- a-O-Zr (33.3 at.% Zr, balance O), H_O: HSE06 (remark: this method failed its lab check; a learned potential made the glass) standard deviation of the (+1/0) charge transition level above the VBM across sites 0.14 eV, standard deviation of the (0/-1) charge transition level above the VBM across sites 0.24 eV
- orthorhombic MnRh (Cmmm, no. 65): r2SCAN abs. cross section per particle volume (small sphere in water, 400–700 nm) 9.6 μm²/μm³, abs. cross section per particle volume (small sphere in water, 700–1350 nm) 3.2 μm²/μm³
- tetragonal Sb2ScZr (I41/amd, no. 141): r2SCAN+rVV10 unscreened free-carrier plasma energy ħω_p 3.94 eV, smallest eigenvalue of the unscreened plasma frequency tensor 3.04 eV, energy of the lowest-lying plasmon 16.28 eV, solar absorptance of an opaque sample 54 %, luminous transmittance T_lum for a 10 nm thin film 31 %, width of the hyperbolic frequency range 0.00 eV
- Ba2SiS (Cmcm): HSE06 computed band gap 0.00 eV
- Cd2GeSiBi4 (I-4): r2SCAN D_calc 7.040 g/cc, avg. NN distance rNN 2.758 Å, a 6.599 Å, cell parameter along the c axis 12.58 Å, mean bond length between the Bi site and its 4 nearest neighbours 2.816 Å
- hexagonal AgCN (P6mm, no. 183): MS-PBEl (remark: doubtful: it includes the strain energy of another functional's geometry) formation energy from the elements 0.53 eV per atom; vs experiment: AgCN (R3m): formation enthalpy = 33.8 kcal/mol (298 K)
- tetragonal Be2SeTe (I-42d, no. 122), Vac_Se: r2SCAN with HSE06 band edges zero-phonon line energy E_ZPL for capture of an electron by the defect with charge +1 1.52 eV, Franck–Condon shift for electron capture at charge +1 0.62 eV, average phonon energy for electron capture in charge state +1 28 meV, lower bound on the Huang–Rhys factor S for electron capture in charge state +1 22.3, classical CC-diagram barrier to nonradiative electron trapping by a defect of charge +1 0.33 eV, luminescence peak if a centre of charge +1 captures an electron radiatively 0.90 eV
- monoclinic MgS4Ti2 (C2/m, no. 12): r2SCAN elastic tensor component C11 122 GPa, elastic tensor component C12 34.5 GPa, elastic tensor component C13 47.5 GPa, elastic tensor component C22 154 GPa, elastic tensor component C23 41.9 GPa, elastic tensor component C33 138 GPa
- orthorhombic Ac3O7Pu (Cmcm, no. 63): r2SCAN+U energy above the convex hull 0.0 meV/atom, D_calc 8.94 g/cc
- SnN2Se2 (C2/m), (100) surface, ending in Se over N: r2SCAN+rVV10 perpendicular relaxation of the outermost selenium atoms away from the slab's central plane 0.36 Å
- tetragonal KRb2S4W (I-4, no. 82): r2SCAN+rVV10 magnitude of ms(W) with SOC 0.42 Bohr magnetons
- rhombohedral N5NbTi3Zr (R3m, no. 160), Nb_Zr[0], 40-atom simulation cell, with respect to the elemental phases: GAM (remark: doubtful: it includes the strain energy of another functional's geometry) ΔEf 0.94 eV
- orthorhombic CHf3N3Zr (Pmm2, no. 25): r2SCAN EPC constant λ 0.648, electron mean free path at 300 K 6.308 nm
- monoclinic B5Be6CsNa2O15 (C2, no. 5): r2SCAN gravimetric heat capacity at constant volume (298 K) 0.772 J/(g K)
- rhombohedral AsGeSi4 (R-3m, no. 166): r2SCAN+D4 D_calc 3.50 g/cc, decomposition energy (negative if stable) 64 meV/atom, N(EF) 0.13 per eV per atom
- trigonal AuPdSn2 (P-3m1, no. 164): r2SCAN basal-plane ρe-ph at 300 K 10.96 uOhm cm, phonon-limited electrical resistivity ρc at 300 K 16.72 uOhm cm, EPC constant λ 0.480, electron mean free path at 300 K 9.647 nm
- hexagonal Co(0001)/rhombohedral MgTiO3(0001) interface: r2SCAN+rVV10 shortest interfacial contact distance 2.74 Å, interface dipole potential step ΔV 1.43 eV
- orthorhombic GeLa3Pd3 (Imm2, no. 44): r2SCAN average Bader volume per La atom 23.6 Å³, average Bader volume per Pd atom 26.7 Å³, average Bader volume per Ge atom 22.7 Å³
- Y2MgCu3 (P-3m1): r2SCAN Y-4d N(EF) per eV per Y atom 1.08, Cu-3d N(EF) per eV per Cu atom 0.10
- orthorhombic Al3La2Sn (Pmm2, no. 25): r2SCAN computed band gap 0.00 eV
- tetragonal GaMn2NNi (P4/mmm, no. 123): MACE-MPA-0 (machine-learned potential) volume per atom 11.3 Å³/atom
- tetragonal CuGa3Pr (I4mm, no. 107): r2SCAN Pr-5d N(EF) per eV per Pr atom 0.53, Cu-3d N(EF) per eV per Cu atom 0.075, Ga-4s N(EF) per eV per Ga atom 0.032, Ga-4p N(EF) per eV per Ga atom 0.19
- Ba3Ta2O8 (R-3m), electrons: r2SCAN with spin–orbit coupling Seebeck coefficient (1e+18 cm⁻³ doping, 900 K) -538 μV/K, Seebeck coefficient (1e+19 cm⁻³ doping, 900 K) -341 μV/K, Seebeck coefficient (1e+20 cm⁻³ doping, 900 K) -160 μV/K, Seebeck coefficient (1e+21 cm⁻³ doping, 900 K) -79 μV/K
- monoclinic S2Se3Y6Zn (C2/m, no. 12): r2SCAN centroid of the occupied S 3p PDOS (EF = 0) -5.30 eV